Task: estimate the r2SCAN meta-GGA result for ZrIrH₆ in F4̄3m.
Answer: cell volume (32 atoms) 278.7 Å³

Task: estimate the r²SCAN+rVV10 result for NaNdSeS in R3m.
Answer: unit cell volume (hexagonal axes, 12 atoms) 305.2 Å³

Task: estimate the PET-OMat-S (machine-learned potential) result for Hf₂GeSi₃N₈ in Pm.
Answer: volume of the unit cell 180.0 Å³, number of atoms in the cell 14 and volume per atom 12.85 Å³

Q: What does DFT-LDA give for CoCuSn₂ in P6̄m2?
A: The unit-cell volume (Z = 2) is 135.0 Å³.

Task: estimate the r2SCAN meta-GGA result for LaAuAl in Pnma.
Answer: unit cell volume 277.8 Å³ and number of atoms in the cell 12

Task: estimate the r2SCAN meta-GGA result for KTlBr₂ in R3̄m.
Answer: volume of the unit cell (hexagonal axes) 441.5 Å³ and number of atoms in the cell 12

Task: estimate the r2SCAN meta-GGA result for Hg₂Pb₂SSeTe₂ in Cmm2.
Answer: unit cell volume 583.8 Å³ and number of formula units Z 2

Q: What does r²SCAN+U give for CuIr₂O₆ in P4₂/mnm?
A: The unit cell volume is 186.8 Å³ and the number of formula units Z is 2.

Q: What does DFT-LDA give for NbReS₂Se₂ in P3m1?
A: The unit cell volume is 110.4 Å³ and the number of formula units Z is 1.

Task: estimate the DFT (PBEsol) result for CuFeOS in Pm.
Answer: conventional cell volume 51.13 Å³ and number of atoms in the cell 4

Q: What does vdW-DF-cx give for chalcopyrite silver aluminum sulfide?
A: The conventional cell volume is 334.9 Å³ and the number of formula units Z is 4.

Q: What does DFT (PBE) give for CoNi₂Si₆ in P3̄m1?
A: The cell volume (Z = 1) is 117.9 Å³.

Task: estimate the r2SCAN meta-GGA result for ScVGe in I4/mmm.
Answer: volume of the unit cell 212.9 Å³ and number of atoms in the cell 12

Q: What does PET-OMAD-S (machine-learned potential) give for rock-salt SnSb in Fm-3m?
A: The volume of the conventional unit cell (Z = 4) is 225.0 Å³.

Q: What does PET-OMat-S (machine-learned potential) give for L12 LaPd₃?
A: The unit-cell volume (4 atoms) is 75.69 Å³.

Q: What does DFT (PBE) give for EuNiPt in P63/mmc?
A: The volume of the unit cell is 124.3 Å³ and the number of formula units Z is 2.